DFT results

triclinic LiBa7Ca8(O2)16 [P1]; PBE0; calculated energy band gap: 2.68 eV
rhombohedral strontium digermanide [R-3m]; r2SCAN; L*: 74; CIE a*: -1; b* value: -5; chroma C*: 5
monoclinic Pu2BrCl3 [C2/m]; r2SCAN+U; average volume per atom: 33.9 Å³/atom
Rb3NaPb2F9 [P-3m1]; r2SCAN; average Bader charge of Rb: 0.91 e; average Bader charge of Na: 0.90 e; average Bader charge of Pb: 1.75 e; average Bader charge of F: -0.79 e